{"compound": "CO2", "space_group": "P42/mnm", "method": "rev-vdW-DF2", "volume of the unit cell [Å³]": 85.45, "number of formula units Z": 2, "volume per atom [Å³]": 14.24}
{"compound": "huebnerite manganese tungsten oxide", "method": "AM05", "volume of the unit cell (Z = 2) [Å³]": 134.3}
{"compound": "orthorhombic Mo₃CoB₃", "space_group": "Cmcm", "method": "DFT-PBE", "volume of the unit cell [Å³]": 288.1, "number of formula units Z": 4}
{"compound": "orthorhombic ZrGe₂SiO₈", "space_group": "Cmm2", "method": "DFT (LDA)", "volume of the unit cell [Å³]": 230.4, "number of formula units Z": 2, "volume per atom [Å³]": 9.600}
{"compound": "SrTa2O6", "space_group": "Aea2", "method": "DFT-HSE06", "volume of the unit cell [Å³]": 484.6, "number of formula units Z": 4}
{"compound": "monoclinic Ca₂CoSiO₆", "space_group": "P2₁/c", "method": "r2SCAN+U", "volume of the unit cell [Å³]": 193.0, "number of atoms in the cell": 20, "volume per atom [Å³]": 9.650}
{"compound": "monoclinic MgAl₂SiO₆", "space_group": "P2₁/c", "method": "DFT-r2SCAN", "volume of the unit cell [Å³]": 385.6, "number of atoms in the cell": 40, "volume per atom [Å³]": 9.640}
{"compound": "NaNCO", "space_group": "Cm", "method": "rVV10", "volume of the unit cell [Å³]": 440.2, "number of formula units Z": 8}
{"compound": "orthorhombic calcium dihydride", "method": "DFT-PBE", "volume of the unit cell [Å³]": 142.9, "number of formula units Z": 4}
{"compound": "Nb5Ru", "space_group": "P4/mmm", "method": "DFT-PBEsol", "volume of the unit cell (6 atoms) [Å³]": 100.6}
{"compound": "B2 HfRu", "method": "DFT-PBE", "volume of the unit cell (Z = 1) [Å³]": 34.09, "volume per atom [Å³]": 17.04}
{"compound": "rhombohedral Zr₃N", "space_group": "R3̄c", "method": "DFT-PBEsol", "volume of the unit cell (hexagonal axes) [Å³]": 424.0, "number of atoms in the cell": 24}
{"compound": "hexagonal KZnSb", "space_group": "P6₃/mmc", "method": "r2SCAN+rVV10", "volume of the unit cell (6 atoms) [Å³]": 182.5}
{"compound": "cubic Cu₂MgMn₃O₈", "space_group": "P4₃32", "method": "r2SCAN+U", "volume of the unit cell (56 atoms) [Å³]": 571.2}
{"compound": "monoclinic Ba₂CaTaO₆", "space_group": "C2/m", "method": "DFT-r2SCAN", "volume of the unit cell (20 atoms) [Å³]": 307.6}
{"compound": "orthorhombic Li₃TaO₄ (trilithium tantalate)", "space_group": "Pmn2₁", "method": "SevenNet-l3i5 (machine-learned potential)", "volume of the unit cell [Å³]": 188.3, "number of formula units Z": 2, "volume per atom [Å³]": 11.77}